When Cu2BeGeTe4 (I-4) is calculated with HSE06+D3, the unit cell volume (16 atoms) is 390.4 Å³.

When B1 InN is calculated with LDA, the unit cell volume (Z = 4) is 98.13 Å³.

When MgTe (R3m) is calculated with PET-OMAD-S (machine-learned potential), the unit cell volume (hexagonal axes, Z = 9) is 600.1 Å³.

When Ba2FeNbO6 (P4/mmm) is calculated with PBE (remark: not the ground state), the unit cell volume is 137.1 Å³, the number of formula units Z is 1 and the volume per atom is 13.71 Å³.

When BaCuAlSi2 (I-4m2) is calculated with LDA, the unit cell volume (10 atoms) is 188.1 Å³ and the volume per atom is 18.81 Å³.

When AlB2-type ScB2 is calculated with PBE, the unit cell volume is 30.05 Å³, the number of formula units Z is 1 and the volume per atom is 10.02 Å³.

When CaVAs2O8 (C2/m) is calculated with r2SCAN+U, the unit cell volume is 307.0 Å³ and the number of atoms in the cell is 24.

When CaK2Cl4 (I4/mmm) is calculated with r2SCAN, the unit cell volume (Z = 2) is 448.0 Å³.

When Sn3GeRuP4 (P1) is calculated with PBEsol, the unit cell volume is 185.9 Å³ and the number of formula units Z is 1.

We ran r2SCAN+rVV10 on Tl2RbIBr2 (P-3m1) and found that its unit cell volume (Z = 1) is 236.0 Å³.

We ran MACE-MPA-0 (machine-learned potential) on NbGe2 (P6222) and found that its unit cell volume (Z = 3) is 146.8 Å³ and its volume per atom is 16.31 Å³.

When AuBiSe2 (P3m1) is calculated with PBEsol, the unit cell volume is 114.6 Å³ and the number of formula units Z is 1.

We ran PBEsol on AlYLaMg (P42/mmc) and found that its unit cell volume is 208.7 Å³ and its number of formula units Z is 2.

We ran MACE-MPA-0 (machine-learned potential) on HfAlGa2 (P4/mmm) and found that its unit cell volume (4 atoms) is 67.74 Å³.

We ran vdW-DF3-opt1 on CrGe2 (Fmmm) and found that its unit cell volume is 163.4 Å³ and its number of formula units Z is 4.

We ran r2SCAN on Ca2CN2Cl2 (C2/m) and found that its unit cell volume (14 atoms) is 255.8 Å³.

We ran r2SCAN on Ba2AgRhO6 (I4/m) and found that its unit cell volume is 284.4 Å³ and its number of atoms in the cell is 20.

We ran PET-MAD-S 1.6 (machine-learned potential) on BaSrTe2 (R3m) and found that its unit cell volume (hexagonal axes, 12 atoms) is 487.5 Å³.

We ran r2SCAN on AlIn5NAs5 (Cm) and found that its unit cell volume is 597.9 Å³, its number of atoms in the cell is 24 and its volume per atom is 24.91 Å³.

When NbBiO4 (Cmmm) is calculated with r2SCAN, the unit cell volume (Z = 2) is 169.7 Å³ and the volume per atom is 14.14 Å³.

When As (P-3m1) is calculated with r2SCAN+rVV10, the unit cell volume is 50.50 Å³, the number of atoms in the cell is 2 and the volume per atom is 25.25 Å³.

When Ca3CSe (Pm-3m) is calculated with PBEsol+D3(BJ), the unit cell volume (5 atoms) is 111.7 Å³.

When Ga3Cr2Sc4C3 (C2/c) is calculated with r2SCAN, the unit cell volume (Z = 4) is 692.6 Å³.

We ran r2SCAN on Al3Zr3C5 (P63/mmc) and found that its unit cell volume is 268.4 Å³, its number of atoms in the cell is 22 and its volume per atom is 12.20 Å³.